Calculated properties

Within r²SCAN, tetragonal La-Au-Al-Sn compound La<sub>2</sub>Au<sub>4</sub>Al<sub>3</sub>Sn (P-4m2) is found to have a volume of the unit cell (10 atoms) of 216.2 Å³. Within rev-vdW-DF2, arsenolite (As2O3) (Fd-3m) (remark: doubtful: two programs disagree under rev-vdW-DF2) is found to have a cell volume (80 atoms) of 1306 Å³ and a volume per atom of 16.32 Å³. Within r²SCAN, monoclinic SrCaGaGeN (P2<sub>1</sub>/m) is found to have a volume of the conventional unit cell of 218.0 Å³, a number of atoms in the cell of 10 and a volume per atom of 21.80 Å³. trigonal CsMgSbBr<sub>6</sub> (P312) was studied in LDA, where its volume of the conventional unit cell equals 327.3 Å³, its number of atoms in the cell equals 9 and its volume per atom equals 36.36 Å³. Within PET-MAD-S 1.6 (machine-learned potential), hexagonal Na<sub>6</sub>NBi (P-6m2) is found to have a unit-cell volume of 190.6 Å³ and a number of formula units Z of 1. Within AM05, Bi2CuK4Rb (No. 166) is found to have a cell volume V (hexagonal axes) of 923.5 Å³ and a number of atoms in the cell of 24. Mg3Zr4 (P63/m) was studied in r2SCAN+rVV10, where its cell volume (14 atoms) equals 315.2 Å³. tetragonal strontium scandium arsenide (SrScAs) (P4/nmm) was studied in MACE-MPA-0 (machine-learned potential), where its unit cell volume (Z = 2) equals 176.8 Å³. Within GGA-PBEsol, rhombohedral copper tin antimonide (Cu<sub>4</sub>SnSb<sub>10</sub>) (R3m) is found to have a unit cell volume (hexagonal axes, 45 atoms) of 1402 Å³. monoclinic YTeF (C2/m) was studied in HSE, where its cell volume V equals 293.1 Å³ and its number of atoms in the cell equals 12. Within PET-OMat-S (machine-learned potential), K2Zn2AsSb (P-6m2) is found to have a unit cell volume (6 atoms) of 180.3 Å³ and a volume per atom of 30.05 Å³. trigonal Sc<sub>2</sub>ON<sub>2</sub>H<sub>2</sub> (P-3m1) was studied in vdW-DF-cx, where its volume of the unit cell (Z = 1) equals 72.87 Å³ and its volume per atom equals 10.41 Å³. MgTi2O2(PO4)2 (P21/c) was studied in r2SCAN+U, where its unit cell volume equals 347.4 Å³ and its number of atoms in the cell equals 30. tetragonal Au-Ni-Zn compound AuNi<sub>2</sub>Zn (I-4m2) was studied in HSE, where its unit-cell volume (Z = 2) equals 103.5 Å³. Within r²SCAN, monoclinic lanthanum tantalum nitride (La<sub>2</sub>TaN<sub>3</sub>) (C2/c) is found to have a cell volume V (Z = 8) of 797.3 Å³. Within PET-OMat-S (machine-learned potential), D019 WCo<sub>3</sub> (P6<sub>3</sub>/mmc) is found to have a unit-cell volume (Z = 2) of 92.18 Å³.